{"compound": "Hf3GeO8", "space_group": "I-42m, tetragonal", "system": "start: r²SCAN", "method": "GW (G0W0@r2SCAN)", "calculated E_gap [eV]": 6.92}
{"compound": "YCuGe", "space_group": "P63/mmc", "method": "r²SCAN", "volume per atom [Å3/atom]": 19.1}
{"compound": "CsNa2AsSe4", "space_group": "I-42m, tetragonal", "method": "GGA-PBEsol", "ΘD (elastic) [K]": 139.4}
{"compound": "Y2Os2Ge2B", "space_group": "C2/m, monoclinic", "method": "r²SCAN", "electric field gradient Vzz at B [×10²¹ V/m²]": -2.30, "asymmetry parameter η of the B EFG tensor": 0.35, "B quadrupolar coupling magnitude [MHz]": 2.26, "highest B NQR frequency [MHz]": 1.15}
{"compound": "SrB4O7 (strontium tetraborate)", "space_group": "Pmn2_1, orthorhombic", "method": "r²SCAN", "pressure coefficient dω/dp of the highest optical phonon [cm-1/GPa]": 4.1, "−∂ln ν/∂ln V for the topmost phonon mode": 0.49, "minimum mode Grüneisen parameter for frequencies at or above 50 cm-1": 0.45, "B [GPa]": 160}
{"compound": "WCr", "space_group": "Imma", "method": "r²SCAN", "spectral reflectance R(λ) at 450 nm [%]": 60, "spectral reflectance R(λ) at 550 nm [%]": 58, "spectral reflectance R(λ) at 633 nm [%]": 59, "spectral reflectance R(λ) at 650 nm [%]": 59}
{"compound": "Mg7Sn", "space_group": "P-6m2", "method": "r²SCAN", "ε″ (interband, 3 eV)": 4.8, "ε″ (interband, 5 eV)": 0.87}
{"compound": "HgTe (mercury telluride)", "space_group": "P3_221, trigonal", "system": "holes", "method": "HSE06 with spin–orbit coupling", "peak thermoelectric power factor per relaxation time at room temperature [×10¹⁰ W/(m K² s)]": 6.8, "peak thermoelectric power factor per relaxation time at 600 K [×10¹⁰ W/(m K² s)]": 18, "peak thermoelectric power factor per relaxation time at 900 K [×10¹⁰ W/(m K² s)]": 33}
{"compound": "half-Heusler TiPdSn(2 1 0)", "method": "r2SCAN+rVV10", "surface energy per unit area [J m⁻²]": 1.95}
{"compound": "Sc6In2N", "space_group": "Fm-3m", "system": "neutral N vacancy, 36-atom cell, from the pure elements", "method": "GGA-PBEsol", "defect formation enthalpy ΔHf [eV]": 4.86}
{"compound": "CaLa2Au3", "space_group": "P4/mmm", "method": "r²SCAN", "mean net atomic charge of Ca from Bader analysis [e]": 1.40, "mean net atomic charge of La from Bader analysis [e]": 1.50, "mean net atomic charge of Au from Bader analysis [e]": -1.47}
{"compound": "Nb2IrSe6", "space_group": "C2/m, monoclinic", "method": "r2SCAN+rVV10", "real part of the dielectric function at 633 nm": 13, "imaginary part of the dielectric constant at a wavelength of 633 nm": 6.2}
{"compound": "Cd2Hg2ZnTe5(1 0 0)", "space_group": "I-4m2, tetragonal", "system": "6.8 Å slab", "method": "r²SCAN", "calculated E_gap [eV]": 1.24}
{"compound": "ScSbSe3", "space_group": "P2_1/m, monoclinic", "method": "r2SCAN+rVV10", "max. phonon frequency [cm^-1]": 285, "ωLO,max at Γ [cm^-1]": 285, "first moment of the normalized phonon density of states [cm^-1]": 141, "Debye temperature from the mean phonon frequency [K]": 270, "largest phonon DOS gap [cm^-1]": 0, "phonon zero-point energy EZP [meV per atom]": 26.2}
{"compound": "AlCrS3", "space_group": "Cmc2_1, orthorhombic", "method": "r2SCAN+rVV10", "remark": "without LO-TO splitting", "highest phonon wavenumber at q = 0 (without LO–TO splitting) [cm^-1]": 508}
{"compound": "τ-manganese aluminum", "method": "r²SCAN", "ε″ (interband, 3 eV)": 13, "ε″ (interband, 5 eV)": 12}
{"compound": "Na3PmCl6", "space_group": "R3, rhombohedral", "method": "HSE06", "remark": "4f levels left out", "calculated E_gap [eV]": 6.53}
{"compound": "Co3Ni12Ga", "space_group": "P4/mmm, tetragonal", "method": "r²SCAN", "number of electrons in occupied 4p states per Ga atom": 2.6, "normalized first moment of the occupied Ga 4p projected density of states about EF [eV]": -4.50}
{"compound": "Na4CoTeO6", "space_group": "P2/c, monoclinic", "method": "r2SCAN+U", "√⟨u_a²⟩ of Na at 298 K [Å]": 0.112, "u_rms(Na) along b at 298 K [Å]": 0.103, "Na c-axis RMS displacement at 298 K [Å]": 0.116, "√⟨u_a²⟩ of Co at 298 K [Å]": 0.079, "u_rms(Co) along b at 298 K [Å]": 0.070, "Co c-axis RMS displacement at 298 K [Å]": 0.074}
{"compound": "InAlCrF6", "space_group": "C2, monoclinic", "method": "r2SCAN with spin–orbit coupling", "Cr orbital magnetic moment (spin quantization axis along [1 0 −0.89]) [μ_B]": -0.036}
{"compound": "MnN2F2", "space_group": "C2/m, monoclinic", "method": "r2SCAN+rVV10", "N quadrupolar coupling magnitude [MHz]": 5.65, "highest N NQR frequency [MHz]": 4.25, "electric field gradient Vzz at F [×10²¹ V/m²]": -3.64, "asymmetry parameter η of the F EFG tensor": 0.01}
{"compound": "Hf2AlGe4", "space_group": "P-4m2, tetragonal", "method": "r²SCAN", "optical absorption per unit volume of a small spherical particle in water between 400 and 700 nm [μm²/μm³]": 11, "optical absorption per unit volume of a small spherical particle in water between 700 and 1350 nm [μm²/μm³]": 4.4}
{"compound": "Ag2Zn2Mo3O12", "space_group": "P1, triclinic", "method": "HSE06", "formation energy per atom [eV per atom]": -1.59}
{"compound": "C2H4O", "space_group": "P21/c", "method": "HSE06", "calculated minimum vertical gap between the valence and conduction bands [eV]": 7.52, "calculated fundamental gap including spin–orbit effects [eV]": 7.39}